First-principles data

According to DFT (r2SCAN), Ge2 In1 La3 (Immm) has a volume of 29 Å³/atom.
At the hybrid DFT (HSE06) level, the point defect Ru_i in bixbyite Sc2O3 (remark: further charges may be stable) shows a zero phonon line (hole capture at charge +1) of 4.03 eV, a relaxation energy (hole capture at charge +1) of 1.40 eV, a mean phonon energy (hole capture at charge +1) of 66 meV, a lower bound on the Huang Rhys factor (hole capture at charge +1) of 21.2, a classical barrier to nonradiative capture (hole capture at charge +1) of 1.24 eV and an emission peak if radiative (hole capture at charge +1) of 2.64 eV.